Calculated properties

When SnSi2 (Fm-3m) is calculated with GFN1-xTB (tight binding), the unit cell volume (12 atoms) is 261.8 Å³ and the volume per atom is 21.82 Å³.
When intermetallic VPb2 (P6_222, hexagonal) is calculated with r²SCAN+rVV10 (remark: not the ground state), the unit cell volume is 219.5 Å³ and the number of atoms in the cell is 9.